Computed values

formula & symmetry & method & r2SCAN superconducting critical temperature from the anisotropic Eliashberg equations with any spin–orbit coupling (SOC) correction applied [K] \\
\hline
La7Rh5 & C2/m & anisotropic Eliashberg theory in r2SCAN & 0.8 \\
Ca3LaIn4 & R-3m & anisotropic Eliashberg theory in r2SCAN & 0.7 \\